Computed values

With r2SCAN+rVV10, we obtain for Li2AgBiI6 (R3) a V_zz(Ag) of 0.70 ×10²¹ V/m², an EFG asymmetry parameter η at the Ag site of 0.00, a V_zz(Bi) of 1.55 ×10²¹ V/m², an EFG asymmetry parameter η at the Bi site of 0.00, a magnitude of the Bi quadrupole coupling constant of 15.9 MHz and a highest ν_NQR(Bi) of 2.64 MHz. Calculations on ScZr2Co3 (P4/mmm) with r²SCAN yield a V_zz(Sc) of -0.43 ×10²¹ V/m², an EFG asymmetry parameter η at the Sc site of 0.00, a magnitude of the Sc quadrupole coupling constant of 2.30 MHz, a highest ν_NQR(Sc) of 0.494 MHz, a V_zz(Zr) of 0.44 ×10²¹ V/m² and an EFG asymmetry parameter η at the Zr site of 0.00.